Simulation summary

* MgZr3N4 (I4/mmm), (101) surface, ending in ZrN over MgN and, on the other side, ending in ZrN over ZrN and MgN: r2SCAN avg. surface energy γs 2.29 J/m2, average isotropic surface stress (positive = tensile) 2.0 N/m
* Zr6AuBi (Pm-3, #200), (110)-oriented surface, terminated by half a plane of AuBi over 2 Zr: r2SCAN avg. surface energy γs 1.69 J/m2, average isotropic surface stress (positive = tensile) 1.7 N/m